Calculated properties

Calculations on tetragonal K₂PbI₂F₂ in I4/mmm with HSE06 hybrid DFT yield a calculated lowest direct bandgap of 3.90 eV, a calculated energy gap including spin-orbit interaction of 3.03 eV and a calculated smallest direct gap including spin–orbit coupling (SOC) of 3.03 eV.

With r2SCAN meta-GGA, we obtain for rhombohedral Sr-Pt-Al compound Sr₃Pt₇Al₂ in R-3m an unscreened plasma frequency of 3.30 eV, an rms electron group velocity at E_F of 4.55 ×10⁵ m/s, a resistivity–mean free path product (ρλ) of 21.8 ×10⁻¹⁶ Ω m², a minimum plasma frequency of 2.90 eV, a largest principal value of ω_p of 3.98 eV and an electrical resistivity times electron mean free path (ρ·λ) for transport along the best axis of 15.9 ×10⁻¹⁶ Ω m².

With r2SCAN meta-GGA, we obtain for orthorhombic Li₅NpN₄ (lithium neptunium nitride) in Immm a distance between the nearest lithium and nitrogen atoms of 1.97 Å and a distance between the nearest neptunium and nitrogen atoms of 2.01 Å.

With r2SCAN+rVV10, we obtain for SrBi2SnS6 in R3 a K_0 of 59 GPa.

Calculations on orthorhombic CdGePAs in I2₁2₁2₁ with optB88-vdW yield an atomic volume of 24.8 Å3/atom.

Calculations on orthorhombic Ni₄GaB (nickel gallium boride) in Immm with r2SCAN meta-GGA yield a number of 2p electrons per boron atom in filled states of 2.8 and a DOS-weighted average of E − E_F over occupied B 2p states of -5.53 eV.

Calculations on trigonal ordered CdPbSe₀.₅Te₁.₅ in P3m1 (using the Cd₂Hg₂SeTe₃ cell parameters) with r2SCAN meta-GGA yield an average nearest-neighbor distance of 2.760 Å and a mean bond length between the Pb site and its 4 nearest neighbours of 2.891 Å.

Calculations on Y2TaNi9 in P4/mmm with r2SCAN meta-GGA yield an unscreened plasma frequency of 3.05 eV, an rms electron group velocity at E_F of 4.90 ×10⁵ m/s, a resistivity–mean free path product (ρλ) of 29.0 ×10⁻¹⁶ Ω m², a minimum plasma frequency of 2.83 eV, a largest principal value of ω_p of 3.15 eV and an electrical resistivity times electron mean free path (ρ·λ) for transport along the best axis of 25.6 ×10⁻¹⁶ Ω m².

Calculations on rhombohedral Al₇Se₁₀ (aluminum selenide) in R32 with r2SCAN+rVV10 yield an elastic stiffness C11 of 50.1 GPa, an elastic stiffness C12 of 12.0 GPa, an elastic stiffness C13 of 13.8 GPa, an elastic stiffness C33 of 72.2 GPa, an elastic stiffness C44 of 20.3 GPa and an elastic stiffness C14 of -2.0 GPa.

With HSE06 hybrid DFT, we obtain for monoclinic Sr₄O₂SBr₂ in C2/m a calculated bandgap energy of 3.55 eV.

Calculations on rhombohedral Fe₇RuO₁₂ (iron ruthenium oxide) in R3 with r2SCAN+U (remark: the magnetic order is undecided) yield a magnetic moment of 0.20 Bohr magnetons per atom.

With r2SCAN+rVV10, we obtain for rhombohedral Yb₂SI₂ in R-3m an electron density-of-states effective mass of 2.0 mₑ, a conduction-band effective DOS at 300 K of 7.1e+19 per cm³, an energy distance from the lowest conduction band to the next of 2.20 eV, an effective mass of holes of 14 mₑ, a hole DOS mass m_dh of 15 mₑ and an effective density of states for holes at T = 300 K of 1.5e+21 per cm³.

Calculations on a Sb-for-Mg substitution (SbMg) in calcium titanate-type magnesium aluminium oxide (site fraction 1/10) with r2SCAN meta-GGA yield a calculated largest spacing between adjacent energy levels near the Fermi level of 2.993 eV and a calculated ε(lowest unoccupied) − ε(highest occupied) of 1.226 eV.

Calculations on trigonal CaV₂PdO₈ (calcium vanadium palladium oxide) in P-3 with r2SCAN meta-GGA (remark: doubtful: two programs disagree under PBEsol) yield a direction-averaged hole mass m_h (harmonic mean) of 4.404 mₑ.

Experimentally, unstrained TiAuAl (InNi2 type, P63/mmc) has a = 4.407, c = 5.829 Å (annealed at 500 C, quenched, X-ray powder diffraction). With r2SCAN meta-GGA, we obtain for TiAuAl in P63/mmc (-1.5% biaxial strain in the (10-10) plane) a c-axis length of 5.668 Å, a mass per unit volume of 9.447 g/cm3, an average nearest-neighbor distance of 2.636 Å, a d_min(Al–first shell) of 2.537 Å, a maximum first-shell bond length around aluminum of 2.947 Å and an out-of-plane strain normal to (10-10) of 1.231 %.

With r2SCAN meta-GGA, we obtain for cubic ordered Mg₀.₂₅Zn₀.₇₅S in P-43m a Kurtz–Perry effective second-harmonic generation coefficient d_KP of 5.73 pm/V, a d_max for E(2ω) ∥ E(ω) of 7.83 pm/V, a RI of 2.229 and a Miller's delta of 0.092 pm/V.

With revTPSS, we obtain for orthorhombic K₂PdTe₂ (potassium palladium telluride) in Cmc2₁ a direction-averaged hole mass m_h (harmonic mean) of 1.471 mₑ.

With r2SCAN meta-GGA, we obtain for orthorhombic erbium ultraphosphate an a-axis hole mass m_h,a of 7.8 mₑ, an effective mass of holes in the c direction of 15 mₑ and a m_h* along b of 22 mₑ.

Calculations on ScNi2In2 in P4/nmm with r2SCAN meta-GGA yield a real part of the dielectric function at 633 nm of -2.4 and an Im(ε) at 633 nm of 20.

Calculations on monoclinic Nd₅As₄O₁₂Cl₃ in P2/c with r2SCAN meta-GGA (remark: 4f levels left out) yield an energy above hull (E_hull) of 0.0 meV atom⁻¹ and a mass per unit volume of 5.58 g/cm3.

Calculations on monoclinic Mg₂CuGe₂ (magnesium copper germanide) in C2/m with r2SCAN meta-GGA yield a K_0 of 75 GPa.

Calculations on tetragonal La₂YRh₄As₃ (lanthanum yttrium rhodium arsenide) in P-4m2 with r2SCAN meta-GGA yield an optical reflectivity R at 450 nm of 48 %, an optical reflectivity R at 550 nm of 48 %, an optical reflectivity R at 633 nm of 48 % and an optical reflectivity R at 650 nm of 47 %.

Calculations on PrPdIn in P-62m with r2SCAN meta-GGA yield an electron-phonon coupling strength of 1.11, a percentage of the electron-phonon coupling constant λ from the three lowest branches of 23 %, a superconducting transition temperature neglecting 4f magnetic moments of 8.1 K, a superconducting transition temperature from an anisotropic calculation without 4f moments of 8.8 K, a McMillan T_c neglecting 4f magnetic moments of 8.0 K and an Allen–Dynes T_c neglecting 4f magnetic moments of 8.5 K.

With HSE06+SOC, we obtain for InAs/In0.5625Al0.4375As on InAs(001) a conduction band step from InAs to In₀.₅₆₂₅Al₀.₄₃₇₅As of 0.546 eV, a valence band step from In₀.₅₆₂₅Al₀.₄₃₇₅As to InAs of 0.090 eV, a calculated energy gap of InAs of 0.300 eV and a calculated energy gap of In₀.₅₆₂₅Al₀.₄₃₇₅As of 0.936 eV.